Computed values

| crystal | space group | system | method | remark | result |
|---|---|---|---|---|---|
| Al₃Ir₂La | Cmcm, No. 63 | (110)-oriented surface, 6.2 Å film | r²SCAN | - | work function 3.40 eV |
| Sc2HfVO6 | R3 | - | HSE06 | - | electronic part of the relative permittivity (ε_el) 4.38; optical refractive index 2.09; birefringence 0.050; reflectivity below the band gap 0.125; electronic part of the polarisability (α_el) 14.9 Å³ per formula unit |
| PbBaSi₂O₆ | Cmcm, No. 63 | - | r²SCAN | - | mean force-constant self-term for Ba 86 N/m; mean force-constant self-term for Pb 152 N/m; mean force-constant self-term for Si 749 N/m; mean force-constant self-term for O 304 N/m |
| VAtO5 | Cc | - | HSE06 | - | computed band gap 2.69 eV |
| TiLu₂O₅ | P2₁/m, No. 11 | point defect V_O⁰ (next to 3 Lu and 1 Ti), 32-atom cell | r²SCAN | - | average nearest-neighbor outward relaxation at the defect site 0.009 angstrom; maximum host-atom displacement 0.153 angstrom |
| TiLaSi₃ | P6₃/mmc, No. 194 | - | r²SCAN | - | avg. Bader vol. (La) 20.7 Å³; avg. Bader vol. (Ti) 11.2 Å³; avg. Bader vol. (Si) 21.6 Å³ |
| Ti₄Y₂O₁₁ | C2/c, No. 15 | - | r²SCAN | - | square root of the per-axis mean-square displacement (MSD) of Y at 298 K 0.074 angstrom; square root of the per-axis mean-square displacement (MSD) of Ti at 298 K 0.068 angstrom; square root of the per-axis mean-square displacement (MSD) of O at 298 K 0.081 angstrom |
| W₂CuN₃ | P-3m1, No. 164 | - | r²SCAN | - | calculated density 12.22 g/cc; cohesive energy 6.04 eV/atom; Fermi-level density of states 0.258 per eV per atom |
| Sr5IrSnN2 | P4/mmm | - | r2SCAN+rVV10 | - | heat of formation -0.75 eV/atom |
| N in place of Si at the interface of C49-TiSi2(010) on Si(001) | - | 0.84×10¹⁴ per cm² | r²SCAN | another sort of site lies lower; an idealized interface; this method failed its lab check | change in the conduction-band Schottky barrier with dopant segregation (doped − undoped) 0.03 eV |
| CaTl₂Te₂ | R-3m, No. 166 | temperature: 300 | Boltzmann equation in PET-MAD, on a structure that the potential relaxed and DFT didn't | - | coherence fraction κ_C/κ_L at 300 K (MLIP, BTE) 7.90 %; relative contribution of four-phonon processes to the scattering of heat-carrying modes at 300 K, from the Boltzmann transport equation with a machine-learned potential 16.6 %; Λ_50 at 300 K (phonon BTE, MLIP) 10.0 nm; lattice thermal conductivity along the a axis at 300 K from the Boltzmann transport equation with a machine learning interatomic potential 1.13 W/mK; b-axis lattice thermal conductivity at 300 K (machine-learned interatomic potential, phonon BTE) 1.13 W/mK; c-axis κ_lat at 300 K from Boltzmann transport with a machine-learned force field 0.61 W/mK |
| ScYF₆ | Fm-3m, No. 225 | - | r²SCAN | - | mean atomic volume 18.4 A^3/atom |
| VFe | Pm-3m, No. 221 | -2% biaxial strain in the (001) plane | LDA | doubtful | energy difference ΔE with respect to the unstrained lattice 4.238 meV atom⁻¹ |
| alpha-AgSO₄ | C2/c, No. 15 | - | r2SCAN+rVV10 | - | maximum magnetic moment on an individual atom 0.43 Bohr magnetons; saturation magnetisation μ_0M_s 0.00 T; energetic preference for ferromagnetism over the lowest-lying alternative ordering -55 meV per magnetic atom |
| Ag₂PbSiS₃Se | P1, No. 1 | - | HISS | - | lowest Γ-point phonon frequency excluding acoustic modes (imaginary reported as negative) 22.83 cm-1 |
| C4H10N2O10Zn | C2/c | (001) surface, ending in 2 O over O, N and Zn, from the bulk band edges | HSE06 | - | surface electron affinity (EA) 3.47 eV |